Q: What does VASP (r2SCAN) with the Fermi model give for a doped Si layer (d = 35 nm, N_As = 5×10²⁰ cm⁻³) on a substrate with N_In = 1×10¹⁸ cm⁻³ after t = 0.02 s at T = 1200 °C?
A: The drive-in distance is 5.63 nm, the electrical sheet resistance is 192 Ω/sq, the doping profile steepness at the junction is 0.860 nm/decade and the active dopant concentration at zero depth is 16.6 10¹⁹ cm⁻³.

Q: What does VASP (LDA) give for 45 nm of Si with 5.3×10²⁰ cm⁻³ P on 1×10¹⁸ cm⁻³ In, after 0.001 s at 1250 °C?
A: The drive-in distance is 5.56 nm, the electrical sheet resistance is 105 Ω/sq, the doping profile steepness at the junction is 0.754 nm/decade and the active dopant concentration at zero depth is 40.4 10¹⁹ cm⁻³.